With r2SCAN+rVV10, we obtain for Y2PtSe4 in P21/c a conventional cell volume of 317.8 Å³ and a number of formula units Z of 2.
Calculations on RhIn2Sn in P42/mnm with r2SCAN+rVV10 yield a unit cell volume of 355.2 Å³ and a number of formula units Z of 4.